Calculated properties

## Ti3AlN(100)/La10Si8O3(10-10)
r2SCAN+rVV10 results
W_sep: 1.98 J m⁻²
closest atomic contact across the interface: 2.51 Å
ΔΦ (film relative to the substrate): 1.09 eV

## sulfur tetrafluoride (SF4) in Fdd2
rev-vdW-DF2 results
crystal density: 2.24 g/cm3
E_hull (compound itself excluded from the hull): 13 meV atom⁻¹

## TaVO4 in I41md
r2SCAN+U results
net magnetic moment μ: 0.33 μ_B/atom

## IrMn4Ta in F-43m
DFT (r2SCAN) results
abs(m_spin) on Mn (SOC): 2.81 Bohr magnetons
abs(m_spin) on Ir (SOC): 0.23 Bohr magnetons

## In2PdSnSr in I4mm
DFT (r2SCAN) results
σ_abs/V for a small spherical nanoparticle in water at λ = 400–700 nm: 15 μm²/μm³
σ_abs/V for a small spherical nanoparticle in water at λ = 700–1350 nm: 6.4 μm²/μm³

## zirconium germanate (ZrGeO4) in I4_1/a
hybrid DFT (HSE06) results
isotropic modulus of rigidity: 99.1 GPa
isotropic modulus of elasticity E: 260 GPa
aggregate Poisson's ratio: 0.312
elastic constant C11: 430 GPa
elastic constant C12: 182 GPa
elastic constant C13: 140 GPa

## film of crystalline YZrN2 on a-Al2O3, interfacial oxygen 4.5 nm⁻²
r2SCAN with HSE06 band edges results
remark: a learned potential made the glass; doubtful
hole Schottky barrier: 3.966 eV

## InSiTe3 in P-31m, Ga_i defect
a hydrogen-like model (on r2SCAN+rVV10's band mass) results
remark: a hydrogen-like estimate
depth of the defect donor level from the conduction band edge (HSE06 hybrid functional): 0.02 eV

## SbScTe3 in Pnma, Sc_Sb defect, in the growth that favours it most
r2SCAN+rVV10 with HSE06 band edges results
defect formation energy E^f for a mid-gap Fermi level: 0.68 eV

## CaCuP in P-6m2
DFT (r2SCAN) results
interband part of Im ε(ω) at a photon energy of 0.5 eV: 5.9
interband part of Im ε(ω) at a photon energy of 0.75 eV: 0.02
interband part of Im ε(ω) at a photon energy of 1 eV: 0.00
interband part of Im ε(ω) at a photon energy of 1.25 eV: 0.00
interband part of Im ε(ω) at a photon energy of 1.5 eV: 0.04
interband part of Im ε(ω) at a photon energy of 2 eV: 7.0

## NbO4V in Pbcn
r2SCAN+DMFT at 600 K results
magnetic-ion contribution to the states at the poorer edge of the DMFT gap (0 if there is no gap or a wide band sets it): 81 %

## InIrLa2 in P4/mmm
DFT (r2SCAN) results
computed E_gap with SO coupling: 0.00 eV

## KS3Te in P-1
r2SCAN+rVV10 results
convex hull distance ΔE_hull: 17 meV atom⁻¹
cohesive energy: 3.05 eV atom⁻¹
crystal density: 3.10 g/cm3
energy of formation including the spin-orbit interaction: -0.508 eV atom⁻¹

## M′-type samarium tantalate, electron carriers
hybrid DFT (HSE06) results
thermopower at 600 K for a doping level of 1e+18 cm⁻³: -698 μV/K
thermopower at 600 K for a doping level of 1e+19 cm⁻³: -500 μV/K
thermopower at 600 K for a doping level of 1e+20 cm⁻³: -304 μV/K
thermopower at 600 K for a doping level of 1e+21 cm⁻³: -128 μV/K

## Cu15La16LiSb32 in I-42m
r2SCAN+rVV10 results
rigidity modulus: 32 GPa
Young's modulus: 83 GPa

## Ge3Sc4Ti(10-10) in P-31m
DFT (r2SCAN) results
surface energy γ: 1.55 J m⁻²

## Cl7Na2RbSn2 in Imm2
r2SCAN+rVV10 results
a-axis hole effective mass: 0.29 m_0
effective hole mass along the crystallographic c axis: 0.40 m_0

## Ti2NbIr in Ama2
DFT (r2SCAN) results
rigidity modulus: 73.1 GPa
Young's modulus: 195 GPa
transverse contraction ratio: 0.34
crystal density: 9.84 g/cm3
bulk modulus: 197 GPa
universal anisotropy: 0.42

## Cl6MnNa2Sn in R3
hybrid DFT (HSE06) results
computed minimum direct energy gap: 4.33 eV
computed E_gap with SO coupling: 4.12 eV

## PoO2 in Fm-3m
HSE06, on the structure from r2SCAN+rVV10, of the electrons alone, at long wavelengths results
birefringence Δn calculated with HSE06: 0.000
refractive index n (HSE06): 2.643

## B2CoGeO6 in R-3
r2SCAN+U results
conduction-band effective mass parallel to the ab plane: 22 m_0

## CoIrTa10 in C2/m
DFT (r2SCAN) results
crystal density: 16.77 g/cm3
average nearest-neighbor distance: 2.765 Å
lattice parameter along the a axis: 9.088 Å
lattice parameter b: 9.073 Å
c-axis lattice parameter: 5.444 Å
∠(a, c) of the conventional cell: 114.6 degrees

## CdLiO2Rb in C2/m
DFT (r2SCAN) results
electron effective mass along the b axis: 0.32 m_0
conduction-band effective mass 15° off the bc-plane normal: 0.37 m_0
electron effective mass along a direction 15° from [001]: 0.52 m_0

## BiOPSr4 in I4mm
hybrid DFT (HSE06) results
frequency of the lowest Γ-point optical mode (negative values denote imaginary frequencies): 57.63 cm⁻¹